Task: estimate the PBEsol result for GaSiSnY in No. 123 ((110) plane strained biaxially by +2%).
Answer: calculated bandgap energy 0.00 eV